First-principles data

At the r²SCAN+rVV10 level, F-43m LiZnN(110) on P42/mnm GeO2(100) shows a work of separation of 0.622 J/m^2, a shortest interatomic distance across the interface of 1.86 Å and an interface dipole (ID) of -1.43 eV. According to r²SCAN+rVV10, magnesium mercury cadmium telluride (MgHg₂Cd₂Te₅) in I4̄m2 has an elastic constant C11 of 64.3 GPa, an elastic constant C12 of 25.3 GPa, an elastic constant C13 of 36.8 GPa, an elastic constant C33 of 51.5 GPa, an elastic constant C44 of 19.3 GPa and an elastic constant C66 of 7.8 GPa.